LuTa₇O₁₉ [P6̄c2]; r²SCAN; highest longitudinal piezoelectric constant e: 0.06 C m⁻²; maximum longitudinal piezoelectric strain constant: 1.1 pC/N; largest shear piezoelectric strain coefficient: 2.3 pC/N; absolute value of the hydrostatic piezoelectric charge coefficient: 0.0 pC/N; effective g_33 along the optimum direction: 4.3 mV m/N; square of the maximum thickness-mode electromechanical coupling factor: 0.0 %
Ca₂Os₂Ge₂C [C2/m]; HSE06; formation energy: -0.4 eV per atom
amorphous Ti–O (33.3 at.% Ti and 66.7 at.% O), Ag in an interstitial position; HSE06 (remark: this method missed its lab check; a learned potential made the glass; often inside a band); spread (1σ) across sites of the vertical defect level above E_v for charge +2 to +3: 0.15 eV
double perovskite La₂MgTiO₆; r²SCAN; phonon cutoff frequency: 712 cm^-1; centroid of the phonon DOS: 330 cm^-1; Debye temperature θ_D from the average phonon frequency: 633 K; max. phononic bandgap width: 30 cm^-1; phonon zero-point energy E_ZP: 61.4 meV per atom; mass-specific isochoric heat capacity at 298 K: 0.443 kJ/(kg K)
L-SbOF [Pnma]; r²SCAN+rVV10; vibrational Helmholtz free energy at 50 K: 52 meV per atom; vibrational Helmholtz free energy at 100 K: 48 meV per atom; vibrational Helmholtz free energy at 200 K: 33 meV per atom; vibrational Helmholtz free energy at 298 K: 9 meV per atom; vibrational Helmholtz free energy at 600 K: -103 meV per atom; vibrational Helmholtz free energy at 1000 K: -308 meV per atom
Cr₂SeS₂ [Immm]; r²SCAN; Néel transition temperature: 396 K; magnetic transition temperature from mean-field theory (MFT): 505 K; paramagnetic Curie temperature θ_p: 264 K; bandwidth of the spin-wave dispersion: 115 meV; maximum spin-wave velocity: 17 km s⁻¹
GeNbWO5N [Cc]; r²SCANh; calculated direct band gap: 1.97 eV; theoretical density: 6.51 g/cm^3
BiRhCl6 [C2]; HSE06+D3(BJ); minimum optical phonon frequency ω_min at the Γ point (imaginary modes negative): -41.45 cm^-1
Ag₄Au₅Ga [P1̄]; r²SCAN; modulus of rigidity: 18.3 GPa; Young's modulus: 52.4 GPa; Poisson's ratio ν: 0.43; theoretical density: 14.3 g/cm^3; bulk modulus (K): 123 GPa; A^U: 2.8
Mn₄Fe₃ [P1]; r²SCAN; modulus of rigidity: 56 GPa; Young's modulus: 139 GPa
Ga₃AlP₂Sb₂ [R3m]; PBEsol; minimum optical phonon frequency ω_min at the Γ point (imaginary modes negative): 38.68 cm^-1
Ti₅Rh₄Cu [P4/mmm]; r²SCAN; ⟨ε_2^inter⟩ (800–2500 nm): 37
sinoite (Si₂N₂O), H–H complex (Hᵢ–Hᵢ); HSE06; complex binding energy ((Hᵢ-Hᵢ)²⁺ from Hᵢ⁺ + Hᵢ⁺, energy cost of separating the pair): -0.83 eV; complex binding energy ((Hᵢ-Hᵢ)⁰ from Hᵢ⁻ + Hᵢ⁺, energy cost of separating the pair): 3.29 eV
Sr₄SnO₆ [R3̄c], 119Sn Mössbauer spectrum; r²SCAN; tin isomer shift referenced to SnO₂ or CaSnO₃: 0.35 mm/s; Sn quadrupole splitting: 0.09 mm/s; EFG tensor eigenvalue V_zz for Sn: -1.06 ×10²¹ V/m²; quadrupole asymmetry parameter for tin: 0.00
CoAu₂F₈ [C2/m]; r²SCAN+U+rVV10; second-order elastic constant C44: 26.6 GPa; second-order elastic constant C55: 24.2 GPa; second-order elastic constant C66: 7.5 GPa; second-order elastic constant C15: -2.5 GPa; second-order elastic constant C25: -6.8 GPa; second-order elastic constant C35: -42.3 GPa
hexagonal NbN(101̄0) deposited on cubic MgS(100); r²SCAN+rVV10 with HSE06 band edges (remark: this method failed a lab check: a barrier's change between two metals on one substrate); n-type Schottky barrier height: 3.13 eV; p-type Schottky barrier height: 0.705 eV
SrCu₆Ga₄ [P6̄m2]; r²SCAN; unscreened free-electron (Drude) plasma energy: 5.69 eV; lowest unscreened intraband plasma energy over electric-field directions: 5.06 eV; lowest bulk plasmon energy: 13.61 eV; quasi-static Q_LSPR (−ε_1/ε_2) at 633 nm: 1.1; fraction of incident sunlight absorbed by an opaque specimen: 26 %; daylight transmittance of a 10 nm film: 33 %
AgFeV₂O₇ [P1̄]; r²SCAN+U with the gap of HSE06, with independent particles; k (film, λ = 365 nm): 0.19; film refractive index at 365 nm: 2.65
KYBeF₆ [P2₁/m]; r²SCAN; mass-specific isochoric heat capacity at 298 K: 0.722 kJ/(kg K)
interface between Rh₂Ge and CdTe(110); r²SCAN; specific interface energy γ_i: 0.91 J/m²
MgAl₆O₁₀ [Cm]; r²SCAN; mean net atomic charge of Mg from Bader analysis: 1.75 e; mean net atomic charge of Al from Bader analysis: 2.58 e; mean net atomic charge of O from Bader analysis: -1.72 e
amorphous Si₀.₆₉Ge₀.₃₁O₂; r²SCAN+rVV10 (remark: a learned potential made the glass); average Born effective charge of Ge: 3.17 e; average Born effective charge of O: -1.61 e; average Born effective charge of Si: 3.24 e
TiPt₄Al₃ [P4/mmm]; PET-OMat-S (machine-learned potential); volume: 15 Å³/atom
Mg₀.₁₂₅Cd₀.₁₈₇₅Zn₀.₆₈₇₅O/ZnO interface, pseudomorphic on ZnO(0001); HSE06 with spin–orbit coupling; conduction band offset of ZnO with respect to Mg₀.₁₂₅Cd₀.₁₈₇₅Zn₀.₆₈₇₅O: 0.278 eV; calculated band gap of Mg₀.₁₂₅Cd₀.₁₈₇₅Zn₀.₆₈₇₅O: 2.260 eV; calculated band gap of ZnO: 2.472 eV